According to DFT-r2SCAN, Ag2Ru2O7 in #227 has a unit cell volume (Z = 8) of 1026 Å³. According to DFT-r2SCAN, SrGa2GeN4 in Pc has a volume of the conventional unit cell (80 atoms) of 1046 Å³ and a volume per atom of 13.08 Å³. At the r2SCAN+D3(BJ) level, LiH3NI in #4 shows a volume of the unit cell (12 atoms) of 187.1 Å³ and a volume per atom of 15.59 Å³. At the DFT-PBE level, KAlSe2 in #140 shows a unit cell volume (Z = 4) of 434.7 Å³. At the DFT-PBEsol level, Mo2Ge in #162 (remark: doubtful: it relaxed to a cell whose proportions differ from the given one's by over 8%) shows a unit cell volume (Z = 3) of 162.9 Å³ and a volume per atom of 18.11 Å³. According to DFT-r2SCAN, Ti5W3In2 in Cmmm has a unit cell volume of 1367 Å³ and a number of atoms in the cell of 80. At the DFT-PBEsol level, Cs2Na2Mg4SbAs3 in #107 shows a cell volume V of 714.6 Å³ and a number of atoms in the cell of 24. At the DFT-r2SCAN level, ZrCuSi in #194 shows a unit cell volume of 94.68 Å³ and a number of formula units Z of 2. At the DFT-PBEsol level, Cs2WCl4I2 in #139 shows a cell volume of 590.1 Å³, a number of atoms in the cell of 18 and a volume per atom of 32.79 Å³. According to r2SCAN+U, BaDy2CuO5 in Pnma has a cell volume of 491.0 Å³, a number of atoms in the cell of 36 and a volume per atom of 13.64 Å³. At the PET-MAD-S 1.6 (machine-learned potential) level, AgSbF4 in #31 (remark: doubtful: it relaxed to a cell whose proportions differ from the given one's by over 8%) shows a unit cell volume (Z = 2) of 166.6 Å³ and a volume per atom of 13.89 Å³. At the r2SCAN+rVV10 level, MnCrTeSeI in #62 shows a cell volume (Z = 4) of 511.2 Å³ and a volume per atom of 25.56 Å³. At the SevenNet-l3i5 (machine-learned potential) level, BaPbZr2O6 in #8 shows a volume of the unit cell of 307.0 Å³ and a number of atoms in the cell of 20. At the r2SCANh level, Zn7In8Al8SnO32 in Fmm2 shows a unit cell volume (224 atoms) of 2601 Å³ and a volume per atom of 11.61 Å³. According to EAM (force field), Pt7Pd2 in #162 has a unit cell volume of 134.3 Å³ and a number of formula units Z of 1. At the r2SCAN+U+rVV10 level, VO2Te in #12 shows a unit cell volume of 128.2 Å³, a number of atoms in the cell of 8 and a volume per atom of 16.03 Å³.